Computed values

Within r²SCAN, Hf2MnSi2 in P4/mbm is found to have a CIELAB lightness L* of 74, an a* coordinate in CIELAB color space of 3, a yellowness (b*) of 3 and a CIELAB chroma of 4.

Within r²SCAN, NbCrMnGa in F-43m is found to have an average atomic basin volume of niobium from Bader analysis of 15.0 Å^3, an average atomic basin volume of chromium from Bader analysis of 12.2 Å^3, an average atomic basin volume of manganese from Bader analysis of 13.3 Å^3 and an average atomic basin volume of gallium from Bader analysis of 14.7 Å^3.